DFT results

## BaCa4Ag2 (P21/m)
DFT (r2SCAN) results
states at the Fermi level per eV per atom of its element (Ba 5d): 1.17
states at the Fermi level per eV per atom of its element (Ca 3d): 0.63
states at the Fermi level per eV per atom of its element (Ag 4d): 0.032